Simulation summary

orthorhombic Mg2Cu3In (space group Cmmm); GGA-PBEsol; unit cell volume 184.1 Å³; number of formula units Z 2
CdO (space group Fm-3m); vdW-DF-cx; unit cell volume (Z = 4) 104.4 Å³
rock-salt potassium hydride; LAK; unit cell volume (8 atoms) 176.1 Å³
orthorhombic Ca2CuO3 (dicalcium cuprate) (space group Immm); revPBE; unit cell volume 157.8 Å³; number of formula units Z 2; volume per atom 13.15 Å³
orthorhombic Zr3Ni (space group Cmcm); r²SCAN; unit cell volume (Z = 4) 318.7 Å³; volume per atom 19.92 Å³
Sc3As2Se (space group Immm); PET-OMat-S (machine-learned potential); unit cell volume (12 atoms) 247.7 Å³
CdS (space group P42/mnm); HSE; unit cell volume (Z = 4) 214.3 Å³
tetragonal MgGaAl (space group I4mm); GGA-PBEsol; unit cell volume 108.9 Å³; number of formula units Z 2; volume per atom 18.16 Å³
NaSnCl3 (space group R3c); HSE; unit cell volume (hexagonal axes, 30 atoms) 945.9 Å³
cubic zinc thioindate; GGA-PBE; unit cell volume 1240 Å³; number of atoms in the cell 56
tetragonal Mg3V7C8 (space group I4/m); r²SCAN; unit cell volume 1532 Å³; number of formula units Z 8
monoclinic CuIn2PSe2 (space group Cc); HSE; unit cell volume 605.3 Å³; number of atoms in the cell 24; volume per atom 25.22 Å³
FeCl2F (space group Fddd); r2SCAN+U; unit cell volume 1414 Å³; number of formula units Z 16
YCo3NiSn6 (space group Cm); r²SCAN; unit cell volume (22 atoms) 416.6 Å³
rhombohedral CoF3 (cobaltic fluoride) (space group R-3c); MACE-MPA-0 (machine-learned potential); unit cell volume (hexagonal axes) 321.1 Å³; number of atoms in the cell 24
InGaF6 (space group R-3); r²SCAN; unit cell volume (hexagonal axes) 311.5 Å³; number of formula units Z 3; volume per atom 12.98 Å³
rhombohedral Sr2PtZn (space group R3m); r2SCAN+SOC; unit cell volume (hexagonal axes) 397.7 Å³; number of atoms in the cell 12
triclinic FeReO4 (space group P-1); r²SCAN; unit cell volume 269.5 Å³; number of atoms in the cell 24; volume per atom 11.23 Å³
orthorhombic WPN (space group Pnma); HSE; unit cell volume (12 atoms) 146.5 Å³
rhombohedral SrGe2 (strontium digermanide) (space group R-3m); SCAN; unit cell volume (hexagonal axes) 238.9 Å³; number of atoms in the cell 9
TiTaIr4 (space group F-43m); GGA-PBE; unit cell volume 385.4 Å³; number of formula units Z 4
rhombohedral CaB2SnO6 (space group R-3); rSCAN; unit cell volume (hexagonal axes, Z = 3) 328.5 Å³
tetragonal CsSc8Al2N3Te2 (space group P4/mmm); r²SCAN; unit cell volume 342.6 Å³; number of formula units Z 1
TaNb4N5 (space group C2/m); optB86b-vdW; unit cell volume 218.8 Å³; number of formula units Z 2
orthorhombic ordered CaSe0.25Te0.75 (space group Cmmm); GGA-PBEsol; unit cell volume 474.5 Å³; number of atoms in the cell 16
perovskite DyVO3; r2SCAN+U; unit cell volume 223.4 Å³; number of formula units Z 4
monoclinic Hf3O5 (space group C2); r²SCAN; unit cell volume 1974 Å³; number of atoms in the cell 160; volume per atom 12.34 Å³
orthorhombic KLiAg2I4 (space group I222); r2SCAN+rVV10; unit cell volume 540.5 Å³; number of formula units Z 2; volume per atom 33.78 Å³
monoclinic Li2SnV3O8 (space group Cc); r2SCAN+U; unit cell volume 577.9 Å³; number of formula units Z 4
tetragonal SrPtAl2Si (space group I4mm); GGA-PBEsol; unit cell volume 193.1 Å³; number of atoms in the cell 10
tetragonal Li2HgS2 (space group I4/mmm); PET-OMat-S (machine-learned potential); unit cell volume 208.0 Å³; number of atoms in the cell 10; volume per atom 20.80 Å³
B2 cobalt monoaluminide (space group Pm-3m); GGA-PBE; unit cell volume (2 atoms) 23.22 Å³; volume per atom 11.61 Å³